Crystal, Symmetry, System, Functional, Remark, Result
Al4GeO8, C2/m, -, r²SCAN, -, average Bader charge of Al 2.58 e; average Bader charge of Ge 2.58 e; average Bader charge of O -1.61 e
BaCaZnAg, Amm2, -, PET-OMAD-S (machine-learned potential), -, bulk modulus 25 GPa
Si3O4, P4/nmm, -, r²SCAN, -, mass density 1.89 g/cm³; energy relative to competing phases 123 meV atom⁻¹; energy of cohesion 6.09 eV per atom
Ba3YMo2O9, "Cm, no. 8", -, r2SCAN+U, -, E_hull 0.0 meV atom⁻¹; mass density 6.40 g/cm³
Rb3RhO3, Cmcm, -, r²SCAN, -, average volume per atom 22.1 Å³/atom
Ge2V2O7, "C2/c, no. 15", -, r2SCAN+U, -, average volume of germanium atoms by Bader partitioning 7.7 Å^3; average volume of vanadium atoms by Bader partitioning 9.0 Å^3; average volume of oxygen atoms by Bader partitioning 15.2 Å^3
CuSi, "Immm, no. 71", -, GGA-PBEsol, -, average volume per atom 13.7 Å³/atom
NaC3H2O3N3·H2O, "P-1, no. 2", p-type conduction, r2SCAN + spin-orbit coupling, "The holes are so heavy that they may hop rather than move in bands, which the calculation assumes", absolute Seebeck coefficient S(T = 900 K) at doping level N = 1e+18 cm⁻³ 869 μV K⁻¹; absolute Seebeck coefficient S(T = 900 K) at doping level N = 1e+19 cm⁻³ 671 μV K⁻¹; absolute Seebeck coefficient S(T = 900 K) at doping level N = 1e+20 cm⁻³ 472 μV K⁻¹; absolute Seebeck coefficient S(T = 900 K) at doping level N = 1e+21 cm⁻³ 274 μV K⁻¹
C15H10N2OS, "P-1, no. 2", -, r2SCAN+rVV10, -, E_hull 271 meV atom⁻¹; energy of cohesion 5.31 eV per atom; mass density 1.50 g/cm³
Ba3In2Ga2, "C2/m, no. 12", -, r²SCAN, -, average volume per atom 35.3 Å³/atom
Ag10Si3S11, "P-1, no. 2", "S self-interstitial (S_{i}), in the growth that favours it most", r2SCAN with HSE06 band edges, -, defect formation energy at mid-gap 0.64 eV
K14In4O13, P21/c, -, r²SCAN, -, E_hull 5 meV atom⁻¹; energy of cohesion 3.42 eV per atom; mass density 3.16 g/cm³
FeCo3, "Imma, no. 74", -, r²SCAN, -, "ħω_p (intraband, unscreened) 7.35 eV; smallest eigenvalue of the unscreened plasma frequency tensor 6.91 eV; lowest bulk plasmon energy 15.92 eV; localized surface plasmon resonance quality factor −ε_1/ε_2 at 633 nm 0.04; fraction of incident sunlight absorbed by an opaque specimen 33 %; luminous transmittance of a 10 nm thick film 25 %"
wolframite-type NiMoO4, -, -2% biaxial strain in the (010) plane, HSE, not the ground state, lowest zone-center optical phonon frequency (negative if imaginary) 107.9 cm-1
NaBa4Sb3O12, "Im-3m, no. 229", -, r2SCAN shifted to the HSE06 gap, -, direct absorption edge (α = 10 μm⁻¹) 5.08 eV; α_dir(589 nm) 0.00 per μm; ideal solar conversion efficiency of a 0.5 micron thick PV cell without phonon-assisted absorption 0.0 %
CrCuTe4, "P2/m, no. 10", -, LDA, -, density of states within about 0.2 eV of the Fermi energy 0.422 states/eV per atom; spin polarization P close to the Fermi level -27.67 %; highest spin magnetic moment among all atomic sites 2.750 Bohr magnetons